Calculated properties

crystal, space group, method, real dielectric function ε1(633 nm), ε″(633 nm)
In4IrSr, Cmcm, r2SCAN meta-GGA, -7.9, 19
Y3Cu2Zn7, R-3m, r2SCAN meta-GGA, -10, 8.9
Ca2Rh3PdGa4, P-4m2, r2SCAN meta-GGA, -9.3, 16
Cu5Ca, P6/mmm, r2SCAN meta-GGA, -8.6, 9.6
PdTi6N, P-1, r2SCAN meta-GGA, -1.6, 22
Ga3Pt4CaSr2, P-4m2, r2SCAN meta-GGA, -4.7, 9.3
V2Mo, I4/mmm, r2SCAN meta-GGA, -1.6, 29
VCuZn2, P4/mmm, r2SCAN meta-GGA, 2.8, 24
Ag4Pt, C2/m, r2SCAN meta-GGA, -10, 13
Sc5Mg2Ni2Au, P4/mbm, r2SCAN meta-GGA, -3.9, 13
Y4AsTe2S, P2/m, r2SCAN+rVV10, 0.93, 7.5
NbHfN, P4/nmm, r2SCAN meta-GGA, -8.6, 13